When MgZn₆Te₇ in R3m, #160 is calculated with HSE06, the calculated band gap Eg is 2.27 eV.
When FeCuP in P4/nmm, #129 is calculated with HSE06, the calculated band gap Eg is 0.00 eV.
When In2AlAs2Sb in I-4m2 (at 1.5 GPa) is calculated with HSE06, the calculated band gap Eg is 0.90 eV.
We ran r²SCAN+U on Li2VF6 in P42/mnm and found that its calculated band gap Eg is 1.47 eV.